Simulation summary

Within r2SCAN+U, Mn3Cr2Sn(PO4)6 [P1, No. 1] is found to have a hole mass (at 10° from a) of 14 m_e and a hole mass (at 10° from [01−1]) of 18 m_e.

Within DFT (r2SCAN), TaMnRu2 [P4/mmm] is found to have a shear modulus of 123 GPa, a Young's modulus of 315 GPa, a Poisson ratio of 0.28, a density of 12.4 g/cm³, a hydrostatic bulk modulus of 240 GPa and a universal anisotropy index of 0.13.

Al(110)/NdScO3(100) was studied in r2SCAN+rVV10, where its shortest distance across equals 1.78 Å and its interface dipole equals 1.12 eV.

Within r2SCAN+rVV10, Si–Al–O–N glass (24.6 at.% Si, 13.2 at.% Al, 48.5 at.% O and 13.7 at.% N) (remark: a learned potential made the glass) is found to have a density of 2.73 g/cm³.

C7H15BF3N3O3S [P-1, No. 2] was studied in r2SCAN+rVV10, where its electrons per atom (filled shells, O 2p) equals 4.8, its band centre from the valence band top (filled shells, O 2p) equals -2.56 eV, its electrons per atom (filled shells, N 2p) equals 3.4, its band centre from the valence band top (filled shells, N 2p) equals -5.54 eV, its electrons per atom (filled shells, S 3p) equals 1.4 and its band centre from the valence band top (filled shells, S 3p) equals -5.81 eV.

Sc2NiGe [P21/m] was studied in DFT (r2SCAN), where its elastic constant (C11) equals 189 GPa, its elastic constant (C12) equals 72.1 GPa, its elastic constant (C13) equals 49.0 GPa, its elastic constant (C22) equals 175 GPa, its elastic constant (C23) equals 92.0 GPa and its elastic constant (C33) equals 135 GPa.

Within DFT (r2SCAN), Hf3Mn2Rh [P4/mmm] is found to have a computed band gap with spin-orbit coupling of 0.00 eV.

AgCN4H4 [P-1] was studied in r2SCAN+rVV10, where its shear modulus equals 10.2 GPa, its Young's modulus equals 27.7 GPa, its Poisson ratio equals 0.36, its density equals 3.20 g/cm³, its hydrostatic bulk modulus equals 31.0 GPa and its universal anisotropy index equals 1.1.

MnNbO3F [P21/m, No. 11] was studied in r2SCAN+U shifted to the HSE06 gap, where its refractive index at long wavelengths equals 1.98, its electronic permittivity equals 3.93, its refractive index at 589 nm equals 2.03, its birefringence at long wavelengths equals 0.177, its birefringence at 589 nm equals 0.191 and its Abbe number equals 26.

Within r2SCAN shifted to the HSE06 gap, BaSn2O3 [Pnn2, No. 34] is found to have a refractive index at 589 nm (along a) of 2.80, a refractive index at 589 nm (along b) of 3.04 and a refractive index at 589 nm (along c) of 2.48.

In2VTe4 [P-3m1, No. 164] was studied in r2SCAN+rVV10, where its rms displacement along one axis at 0 K (In) equals 0.043 Å, its rms displacement along one axis at 0 K (V) equals 0.047 Å and its rms displacement along one axis at 0 K (Te) equals 0.041 Å.

Within hybrid DFT (HSE06), Tm on Pd's site in Li2PdO2 [Immm] (remark: further charges may be stable; 4f levels left out) is found to have a transition level above valence band (+1/0) of 2.25 eV and a transition level below conduction band (+1/0) of 0.95 eV.

A neutral N-site vacancy (V_N) in Fe3N [C2221, No. 20] (nitrogen chemical potential at its upper limit) was studied in DFT (r2SCAN), where its formation energy equals 0.65 eV.

MnCu4Ga [Cmmm] was studied in DFT (r2SCAN), where its formation energy equals -0.08 eV/atom.

Within r2SCAN, against HSE06's band edges, the Cu interstitial (Cu_i) in hexagonal Mg3BN3 is found to have a defect's deepest level, from the nearer band edge of 0.37 eV.

Within r2SCAN+rVV10 with HSE06 band edges, the Li interstitial (Li_i) in Au2(SeO3)2(SeO4) [Cmc21, No. 36] (in equilibrium with the host's decomposition products) (remark: further charges may be stable) is found to have a formation energy with Fermi level in mid gap of 0.09 eV.

Sn–Zn–O glass (22.5 at.% Sn, 16.3 at.% Zn and 61.2 at.% O) was studied in r2SCAN with HSE06's shift (remark: a learned potential made the glass), where its refractive index at 633 nm equals 2.092.

The (11-20) surface of Ni2AuInSb [P3m1] (8.5 Å film) was studied in r2SCAN+rVV10, where its surface energy equals 1.24 J/m2.

Within DFT (r2SCAN), the (001) face of ZrTiGe [I4/mmm, No. 139] (film thickness 22.3 Å) is found to have a work function of 3.19 eV.

ordered Ga0.4Al0.6P0.2As0.8 [Imm2, No. 44] was studied in PET-OMat-S (machine-learned potential), where its elastic Debye temperature equals 372.0 K.

Within r2SCAN+rVV10, ZnGaAlTe4 [I-4] is found to have an elastic constant (C11) of 56.9 GPa, an elastic constant (C12) of 26.7 GPa, an elastic constant (C13) of 28.3 GPa, an elastic constant (C33) of 56.7 GPa, an elastic constant (C44) of 31.4 GPa and an elastic constant (C66) of 31.1 GPa.

Within DFT (r2SCAN), FeCo5 [Cmmm, No. 65] is found to have a width of hyperbolic range of 0.00 eV and a mean interband ε2 from 800 to 2500 nm of 19.

Within DFT (PBEsol), CuPt2NiAl4 [Cmmm, No. 65] is found to have a bulk modulus of 171 GPa.

Within r2SCAN+U, the (0001) face of MoF3 [R-3c, No. 167] (terminated by half a layer of Mo over 3 F) is found to have an outer atoms move out from slab middle (Mo) of -1.00 Å.